Calculated properties

| Formula | Method | X-ray absorption cross section at the first maximum of the sulfur K edge from the Bethe–Salpeter equation [Mb] |
|---|---|---|
| orthorhombic InS | the Bethe-Salpeter equation for an X-ray absorption spectrum (on r²SCAN's bands) | 0.25 |